| formula | symmetry | method | remark | result |
|---|---|---|---|---|
| titanium tantalum oxide TiTaO$_{4}$ | I4$_{1}$md, tetragonal | PBEsol+U | signs depend on the cell's orientation | piezoelectric strain coefficient d$_{15}$ -3.3 pC/N; piezoelectric strain coefficient d$_{31}$ 0.3 pC/N; piezoelectric strain coefficient d$_{33}$ -1.2 pC/N |
| Bi$_{6}$ZnO$_{8}$(SO$_{4}$)$_{2}$ | C2, monoclinic | DFT (r2SCAN) | signs depend on the cell's orientation | piezoelectric strain coefficient d$_{34}$ 17.6 pC/N; piezoelectric strain coefficient d$_{36}$ 11.0 pC/N |
| HgCd3Te4 | P-4m2 | r²SCAN+rVV10 and r²SCAN | signs depend on the cell's orientation | piezoelectric strain coefficient d$_{15}$ -5.0 pC/N; piezoelectric strain coefficient d$_{31}$ -2.3 pC/N |
| Ag2MgSiS4 | I-42m | DFT (r2SCAN) | signs depend on the cell's orientation | piezoelectric strain coefficient d$_{14}$ -12.3 pC/N; piezoelectric strain coefficient d$_{36}$ -14.0 pC/N |
| AgAlGeTe$_{4}$ | I$\bar{4}$, tetragonal | r²SCAN+rVV10 and r²SCAN | signs depend on the cell's orientation | piezoelectric strain coefficient d$_{14}$ 1.2 pC/N; piezoelectric strain coefficient d$_{15}$ 2.8 pC/N; piezoelectric strain coefficient d$_{31}$ 4.0 pC/N; piezoelectric strain coefficient d$_{36}$ 3.4 pC/N |
| CdP$_{2}$ (cadmium diphosphide) | I4$_{1}$22, tetragonal | DFT (r2SCAN) | signs depend on the cell's orientation | piezoelectric strain coefficient d$_{14}$ -6.4 pC/N |
| In$_{2}$Te$_{3}$ (indium(III) telluride) | I4$_{1}$md, tetragonal | r²SCAN+rVV10 and r²SCAN | signs depend on the cell's orientation | piezoelectric strain coefficient d$_{15}$ -10.0 pC/N; piezoelectric strain coefficient d$_{31}$ -2.8 pC/N; piezoelectric strain coefficient d$_{33}$ 4.5 pC/N |
| Ag2HgGeTe3S | Cm | r²SCAN+rVV10 and r²SCAN | signs depend on the cell's orientation | piezoelectric strain coefficient d$_{11}$ -49.8 pC/N; piezoelectric strain coefficient d$_{12}$ 11.8 pC/N; piezoelectric strain coefficient d$_{13}$ 28.5 pC/N; piezoelectric strain coefficient d$_{15}$ 1.1 pC/N; piezoelectric strain coefficient d$_{24}$ -6.8 pC/N; piezoelectric strain coefficient d$_{26}$ -7.7 pC/N |
| indium gallium antimonide InGa$_{2}$Sb$_{3}$ | Cc, monoclinic | r²SCAN+rVV10 and r²SCAN | signs depend on the cell's orientation | piezoelectric strain coefficient d$_{11}$ -2.1 pC/N; piezoelectric strain coefficient d$_{12}$ 2.1 pC/N; piezoelectric strain coefficient d$_{13}$ -0.1 pC/N; piezoelectric strain coefficient d$_{15}$ -3.3 pC/N; piezoelectric strain coefficient d$_{24}$ -3.0 pC/N; piezoelectric strain coefficient d$_{26}$ 4.1 pC/N |
| Sr7H12Cl2 | P-6 | DFT (r2SCAN) | signs depend on the cell's orientation | piezoelectric strain coefficient d$_{11}$ 1.8 pC/N; piezoelectric strain coefficient d$_{22}$ 1.1 pC/N |
| Cs3SbS3 | P213 | r²SCAN+rVV10 and r²SCAN | signs depend on the cell's orientation | piezoelectric strain coefficient d$_{14}$ 6.9 pC/N |
| Ba$_{5}$OSe$_{4}$ | I4, tetragonal | r²SCAN+rVV10 and r²SCAN | signs depend on the cell's orientation | piezoelectric strain coefficient d$_{14}$ -4.1 pC/N; piezoelectric strain coefficient d$_{15}$ 8.6 pC/N; piezoelectric strain coefficient d$_{31}$ -1.2 pC/N; piezoelectric strain coefficient d$_{33}$ 5.1 pC/N |